Simulation summary

At the HSE06 level, B3N2As in I-4m2 (+1.6% biaxial strain in the (001) plane, other dimensions held) shows a computed smallest direct gap of 2.005 eV.

At the GW (G₀W₀@PBE) level, rock-salt magnesium monoxide (-1% (111) biaxial strain) shows a computed smallest direct gap of 7.342 eV. In the lab, unstrained MgO (magnesia, Fm-3m) shows a band gap of 7.8 eV.